Computed values

monoclinic MgIn2O2Cl4 (space group C2/m, no. 12), start: r²SCAN
functional: GW (G0W0 from r2SCAN)
calculated energy band gap: 5.56 eV

BaCoO2 (space group P3121)
functional: r2SCAN
calculated energy band gap: 0.88 eV

cubic barium cadmium tungsten oxide (Ba2CdWO6) (space group Fm-3m, no. 225), keeping the Ba2MgWO6 lattice
functional: PBE
calculated energy band gap: 3.20 eV

monoclinic Li3Br3(ClO2)2 (space group P2, no. 3)
functional: HSE06
calculated energy band gap: 2.78 eV